* HfZrO<sub>4</sub> (hafnium zirconium oxide) (Pc), Hf-site Y adjacent to Hf-site Mg, ordered alloy: DFT-r2SCAN (remark: Mg_Hf–Y_Hf(-3) can rearrange into a lower defect; Mg_Hf–Y_Hf can rearrange into a lower defect) binding energy (positive if they attract) (Mg_Hf(-2) + Y_Hf(-1) → Mg_Hf–Y_Hf(-3)) -0.26 eV
* monoclinic Ga<sub>2</sub>O<sub>3</sub>, Ga-site Zn adjacent to Ga-site Zn: DFT-r2SCAN (remark: the host may rearrange around Zn_Ga–Zn_Ga(+1)) binding energy (positive if they attract) (Zn_Ga(0) + Zn_Ga(+1) → Zn_Ga–Zn_Ga(+1)) 0.40 eV
* monoclinic ZrO<sub>2</sub>, Zr-site Ca adjacent to Zr-site Ca: DFT-HSE06 (remark: the host may rearrange around Ca_Zr–Ca_Zr(-2); the host may rearrange around Ca_Zr(0)) binding energy (positive if they attract) (Ca_Zr(-2) + Ca_Zr(0) → Ca_Zr–Ca_Zr(-2)) 0.80 eV
* monoclinic HfO<sub>2</sub>, Hf-site La adjacent to Hf-site Ba: DFT-HSE06 (remark: the host may rearrange around Ba_Hf–La_Hf(0); the host may rearrange around Ba_Hf(+1); a lower state of Ba_Hf(+1) may be missing; the host may rearrange around La_Hf(+2)) binding energy (positive if they attract) (Fermi level at the host's own trapped hole's level) -0.58 eV
* wurtzite AlN (P6<sub>3</sub>mc), N-site C adjacent to Al-site Be: DFT-HSE06 (remark: Be_Al–C_N(+4) may not be converged; C_N(+4) may not be converged) binding energy (positive if they attract) (Be_Al(0) + C_N(+4) → Be_Al–C_N(+4)) 3.84 eV
* hexagonal La<sub>2</sub>O<sub>3</sub>, O-site N adjacent to La-site Hf: DFT-HSE06 binding energy (positive if they attract) (Hf_La(+1) + N_O(-1) → Hf_La–N_O(0)) 0.41 eV
* diamond cubic Si (Fd-3m), substitutional Se dopant adjacent to a substitutional Ge dopant: DFT-HSE06 binding energy (positive if they attract) (Fermi level at the valence band's top) 0.09 eV, binding energy (positive if they attract) (Fermi level at mid-gap) 0.06 eV, binding energy (positive if they attract) (Fermi level at the conduction band's bottom) 0.05 eV, binding energy (positive if they attract) (between neutral defects) 0.05 eV
* 4H-SiC (P6<sub>3</sub>mc), H interstitial adjacent to C-site Cl: DFT-r2SCAN (remark: Cl_C–H_i(+4) may not be converged) binding energy (positive if they attract) (Cl_C(+3) + H_i(+1) → Cl_C–H_i(+4)) -0.88 eV
* h-BN (P6<sub>3</sub>/mmc), H interstitial adjacent to the H interstitial: PBE0 binding energy (positive if they attract) (H_i(-1) + H_i(+1) → H_i–H_i(0)) 2.91 eV, binding energy (positive if they attract) (H_i(-1) + H_i(-1) → H_i–H_i(-2)) -0.77 eV
* cubic Y<sub>2</sub>O<sub>3</sub> (Ia-3), vacancy on the Y sublattice adjacent to O-site N: DFT-r2SCAN (remark: N_O–v_Y(-4) may not be converged) binding energy (positive if they attract) (N_O(-1) + v_Y(-3) → N_O–v_Y(-4)) -1.51 eV
* zincblende GaP, vacancy on the Ga sublattice adjacent to P-site S: DFT-r2SCAN (remark: v_Ga can rearrange into a lower defect) binding energy (positive if they attract) (S_P(+1) + v_Ga(-1) → S_P–v_Ga(0)) 1.19 eV, binding energy (positive if they attract) (S_P(+1) + v_Ga(-2) → S_P–v_Ga(-1)) 1.44 eV, binding energy (positive if they attract) (S_P(+1) + v_Ga(-3) → S_P–v_Ga(-2)) 1.70 eV
* rutile TiO<sub>2</sub> (P4<sub>2</sub>/mnm), vacancy on the O sublattice adjacent to Ti-site Mg: DFT-HSE06 (remark: sensitive to the host's soft mode; the host may rearrange around Mg_Ti–v_O(+2)) binding energy (positive if they attract) (Fermi level at the host's own trapped hole's level) 0.63 eV
* CaF2 (Fm-3m), vacancy of Ca next to interstitial H: DFT-r2SCAN binding energy (positive if they attract) (v_Ca(-1) + H_i(+1) → v_Ca–H_i(0)) 1.69 eV, binding energy (positive if they attract) (v_Ca(-2) + H_i(+1) → v_Ca–H_i(-1)) 2.18 eV
* diamond-cubic Ge (Fd-3m), Sb on Ge's site next to Si on Ge's site: DFT-r2SCAN binding energy (positive if they attract) (Sb_Ge(+1) + Si_Ge(0) → Sb_Ge–Si_Ge(+1)) -0.01 eV
* rutile SnO<sub>2</sub> (P4<sub>2</sub>/mnm), vacancy on the Sn sublattice adjacent to a vacancy on the O sublattice: DFT-HSE06 (remark: v_O–v_Sn can rearrange into a lower defect; v_Sn(0) can rearrange into a lower defect; the host may rearrange around v_Sn(0); v_Sn can rearrange into a lower defect) binding energy (positive if they attract) (between neutral defects) 4.15 eV
* alpha-Al<sub>2</sub>O<sub>3</sub> (R-3c), Al-site Ge adjacent to O-site Cl: DFT-HSE06 (remark: the host may rearrange around Cl_O(-1); some electrons of Ge_Al(-3) may be the host's own) binding energy (positive if they attract) (Fermi level at the conduction band's bottom) 1.58 eV
* alpha-quartz SiO<sub>2</sub>, Si-site C adjacent to Si-site Al: DFT-HSE06 binding energy (positive if they attract) (Fermi level at the valence band's top) 0.62 eV, binding energy (positive if they attract) (Fermi level at mid-gap) 0.43 eV, binding energy (positive if they attract) (between neutral defects) 1.14 eV
* rutile GeO2 (P42/mnm), vacancy of O next to interstitial H: PBE0 (remark: the atom fills the vacancy) binding energy (positive if they attract) (v_O(0) + H_i(+1) → v_O–H_i(+1)) 1.32 eV
* CuAu-I ordered InGaAs<sub>2</sub> (P-4m2), vacancy on the As sublattice adjacent to As-site S, ordered alloy: DFT-HSE06 binding energy (positive if they attract) (S_As(+1) + v_As(+1) → S_As–v_As(+2)) -0.06 eV, binding energy (positive if they attract) (S_As(+1) + v_As(+1) + 2 e⁻ → S_As–v_As(0)) 0.02 eV
* bixbyite In<sub>2</sub>O<sub>3</sub> (Ia-3), vacancy on the O sublattice adjacent to In-site Ti: DFT-HSE06 binding energy (positive if they attract) (Ti_In(+1) + v_O(+2) → Ti_In–v_O(+3)) -0.30 eV, binding energy (positive if they attract) (Ti_In(+1) + v_O(+1) + e⁻ → Ti_In–v_O(+1)) -0.18 eV
* wurtzite GaN, H interstitial adjacent to Ga-site Sc: DFT-HSE06 binding energy (positive if they attract) (Sc_Ga(0) + H_i(+1) → Sc_Ga–H_i(+1)) 0.47 eV, binding energy (positive if they attract) (Sc_Ga(0) + H_i(-1) → Sc_Ga–H_i(-1)) 0.62 eV
* zincblende ZnSe (F-43m), Se-site Cl adjacent to Zn-site Al: DFT-r2SCAN binding energy (positive if they attract) (Al_Zn(+1) + Cl_Se(+1) → Al_Zn–Cl_Se(+2)) -0.48 eV
* InGaZnO<sub>4</sub> (indium gallium zinc oxide) (P2/m), vacancy on the In sublattice adjacent to Ga-site Si, ordered alloy: DFT-HSE06 (remark: Si_Ga–v_In(+2) can rearrange into a lower defect; the host may rearrange around Si_Ga–v_In(+2); a lower state of Si_Ga–v_In(+2) may be missing; Si_Ga–v_In can rearrange into a lower defect; the host may rearrange around v_In(0)) binding energy (positive if they attract) (Si_Ga(+1) + v_In(0) + h⁺ → Si_Ga–v_In(+2)) 0.82 eV
* cuprite Cu<sub>2</sub>O, Cu-site Zn adjacent to Cu-site Na: DFT-HSE06 binding energy (positive if they attract) (Na_Cu(0) + Zn_Cu(+1) → Na_Cu–Zn_Cu(+1)) 0.15 eV, binding energy (positive if they attract) (Na_Cu(0) + Zn_Cu(0) → Na_Cu–Zn_Cu(0)) 0.15 eV, binding energy (positive if they attract) (Na_Cu(0) + Zn_Cu(-1) → Na_Cu–Zn_Cu(-1)) 0.36 eV